First-principles data

1. Ba₂SrCd₆N₆ in P3̄1m, #162: PET-MAD-S 1.6 (machine-learned potential) conventional cell volume (Z = 1) 263.1 Å³
2. MgSnSb2 in I-42d: r2SCAN meta-GGA conventional cell volume 556.5 Å³, number of formula units Z 4
3. MgSiPBi in I2₁2₁2₁, #24: AM05 conventional cell volume 420.9 Å³, number of formula units Z 4, volume per atom 26.30 Å³
4. RhB in P6₃/mmc, #194: PET-OMat-S (machine-learned potential) conventional cell volume 40.97 Å³, number of formula units Z 2, volume per atom 10.24 Å³
5. Ca₃LaPb₈ in P4̄m2, #115: PET-OMat-S (machine-learned potential) conventional cell volume 416.3 Å³, number of formula units Z 1
6. Sm2O3 in C2/m: optB86b-vdW conventional cell volume 447.9 Å³, number of atoms in the cell 30, volume per atom 14.93 Å³
7. Al₃GaSiO₈ in Cm, #8: MACE-MPA-0 (machine-learned potential) conventional cell volume 263.3 Å³, number of atoms in the cell 26
8. LaScPt₂Ge₂ in C2/m, #12: MACE-MPA-0 (machine-learned potential) conventional cell volume (Z = 2) 244.7 Å³
9. AlB2-type MgB₂ in P6/mmm, #191: HSE06 hybrid DFT conventional cell volume (3 atoms) 28.56 Å³, volume per atom 9.521 Å³
10. CaZnO2 in Pnma: r2SCANh conventional cell volume 189.3 Å³, number of atoms in the cell 16, volume per atom 11.83 Å³
11. AlTaO₄ in P2₁/c, #14: GGA-PBEsol conventional cell volume (Z = 4) 242.4 Å³
12. PtCu6 in R-3m: r2SCAN meta-GGA conventional cell volume (hexagonal axes) 254.3 Å³, number of formula units Z 3, volume per atom 12.11 Å³
13. ZrTaC2 in Imma: PW91 conventional cell volume (Z = 8) 386.8 Å³
14. Mg₂ZnN₂ in C2/m, #12: r2SCAN+D3(BJ) conventional cell volume (20 atoms) 260.6 Å³
15. PdZnInGa in Cm, #8: r2SCAN meta-GGA conventional cell volume 141.8 Å³, number of formula units Z 2
16. AgBiMo₂O₈ in I4̄, #82: PBEsol+U conventional cell volume 318.1 Å³, number of atoms in the cell 24